Task: estimate the HSE06, on the structure from r2SCAN+U, of the electrons alone, at long wavelengths result for WNiBa2O6 (Fm-3m).
Answer: birefringence 0.000 and refractive index 2.127

Q: What does r2SCAN, of the electrons alone, at long wavelengths give for orthorhombic SnCd2O4?
A: The birefringence is 0.019 and the refractive index is 2.173.

Q: What does HSE06, on the structure from r2SCAN, of the electrons alone, at long wavelengths give for Gd2Si2O7 (C2/m)?
A: The birefringence is 0.068 and the refractive index is 1.741.

Q: What does r2SCAN, of the electrons alone, at long wavelengths give for Zr2TeO6 (P21/c)?
A: The birefringence is 0.083 and the refractive index is 2.232.

Q: What does r2SCAN, of the electrons alone, at long wavelengths give for AlNd3O6 (Cmc21)?
A: The birefringence is 0.021 and the refractive index is 1.965.

Q: What does HSE06, on the structure from r2SCAN, of the electrons alone, at long wavelengths give for OsNd6O12 (R-3)?
A: The birefringence is 0.066 and the refractive index is 2.107.

Task: estimate the HSE06, on the structure from r2SCAN+U, of the electrons alone, at long wavelengths result for MoCrLaCaO6 (Pc).
Answer: birefringence 0.072 and refractive index 2.311

Measurements on AlCaB3O7 (Cmme) find a refractive index of 1.717 (johachidolite, at 589 nm, single value).
Q: What does r2SCAN, of the electrons alone, at long wavelengths give for johachidolite (AlCaB3O7)?
A: The birefringence is 0.010 and the refractive index is 1.733.